Calculated properties

compound & symmetry & theory & E_AFM − EFM (RPA) [meV per magnetic atom] & J_RPA for the M–X–M superexchange path [meV] \\
\hline
Cd2MnTe3 (cadmium manganese telluride) & P3m1, trigonal & the RPA on the spins' coupling (on r²SCAN+U's orbitals) & -17 & -4.2 \\